Compound	Symmetry	Case	Theory	Remark	Result
delafossite LaCuO2	R-3m	-	HSE06 hybrid DFT	-	lowest optical phonon at the zone centre (negative if imaginary) 115.9 cm⁻¹
monoclinic CN₃SO₂F₃	P2₁/c	-	r2SCAN+rVV10	-	theoretical least direct gap 5.15 eV
trigonal CaZn₂P₂	P3̄m1	-	r2SCAN meta-GGA	-	density 4.07 g/cm³; energy above competing phases -104 meV/atom; cohesive energy 3.21 eV/atom
Ni2Mn3Cr(PO4)6	P1	-	r2SCAN+U	-	magnetic moment 0.03 μB per atom
orthorhombic Ta₁₄VW	Cmmm	-	r2SCAN meta-GGA	-	volume 17.7 Å³ per atom
rhombohedral Hf₅GeN₈	R3̄m	-	r2SCAN meta-GGA	-	hole mass (harmonic mean over directions) 0.630 m_e; highest zone-centre vibration of the computed cell 834.2 cm⁻¹; energy of mixing from Ge3N4 and Hf3N4 in the Fd-3m structure 110.8 meV/atom
silinaite (NaLiSi₂O₅·2H₂O)	-	hole-type charge carriers	r2SCAN + spin-orbit coupling	-	Seebeck coefficient at 900 K (doping 1e+18 per cm³) 822 μV/K; Seebeck coefficient at 900 K (doping 1e+19 per cm³) 624 μV/K; Seebeck coefficient at 900 K (doping 1e+20 per cm³) 425 μV/K; Seebeck coefficient at 900 K (doping 1e+21 per cm³) 226 μV/K
SmEuCuS3	Pnma	-	r2SCAN meta-GGA	4f levels left out	theoretical band gap 0.13 eV
MgHg2Se3	Imm2	holes	HSE06 + spin-orbit coupling	-	highest power factor over relaxation time (300 K) 8.5 ×10¹⁰ W/(m K² s); highest power factor over relaxation time (600 K) 26 ×10¹⁰ W/(m K² s); highest power factor over relaxation time (900 K) 48 ×10¹⁰ W/(m K² s)
SrLa2Te4	I-42d	at 600 K	r2SCAN+rVV10	-	frequency below which heat is carried (50%) 40 cm-1; frequency below which heat is carried (90%) 107 cm-1
triclinic Si₃GeS₄Se₄	P1	-	N12	-	electron effective mass 1.17 electron masses
cubic lutetium oxide (110)/tetragonal AlInP₂(112) [zincblende (110)] heterointerface	-	-	r2SCAN+rVV10 with HSE06 band edges	-	valence offset (film less substrate) -1.82 eV; conduction offset (film less substrate) 1.71 eV
monoclinic Nb₂Ru₂SbAs	Pm	-	r2SCAN meta-GGA	-	energy above hull 18 meV/atom; cohesive energy 5.69 eV/atom; density 8.76 g/cm³; formation energy with spin-orbit coupling -0.546 eV/atom
NiGa2O4	P4122	-	r2SCAN+U shifted to the HSE06 gap	-	refractive index at 589 nm (across c) 1.97; refractive index at 589 nm (along c) 1.96
LiNbO3-type ZnGeO₃	-	electron carriers	HSE06 + spin-orbit coupling	-	Seebeck coefficient at 300 K (doping 1e+18 per cm³) -325 μV/K; Seebeck coefficient at 300 K (doping 1e+19 per cm³) -145 μV/K; Seebeck coefficient at 300 K (doping 1e+20 per cm³) -39 μV/K
orthorhombic Al₅Ge	Cmmm	-	r2SCAN meta-GGA	-	volume 16.2 Å³ per atom
trigonal Rb₂CmBr₆	P3̄m1	-	r2SCAN+rVV10	-	theoretical band gap 0.00 eV
monoclinic C₁₄H₂₀BN	P2₁/m	-	r2SCAN+rVV10	-	quadrupole coupling size (N) 2.31 MHz; highest NQR line (N) 1.75 MHz
tetragonal LaBi₃	I4/mmm	-	r2SCAN+rVV10	-	mean Bader charge (La) 1.42 e; mean Bader charge (Bi) -0.47 e
monoclinic VOF₃(0 0 1) surface	P2₁/c	outermost layer F, subsurface F	r2SCAN+rVV10	-	tensile surface stress averaged over directions -0.1 N/m
triclinic C₂₂H₁₄N₈O₁₄	P1̄	-	r2SCAN meta-GGA	-	r2SCAN gap without the coupling 2.12 eV
trigonal CdHgZn₆Se₈	P3m1	lattice fixed to that of CdHgZn₆S₈	HSE06 hybrid DFT	-	theoretical smallest direct gap 1.581 eV
tetragonal NiPt₃	P4/mmm	-	r2SCAN meta-GGA	-	vibrational free energy (50 K) 25 meV/atom; vibrational free energy (100 K) 21 meV/atom; vibrational free energy (200 K) -2 meV/atom; vibrational free energy (298 K) -35 meV/atom; vibrational free energy (600 K) -182 meV/atom; vibrational free energy (1000 K) -436 meV/atom
tetragonal Zr₄FeCu₃(1 1 0) surface	P4/mmm	film thickness 6.8 Å	HSE06 hybrid DFT	-	theoretical band gap 0.00 eV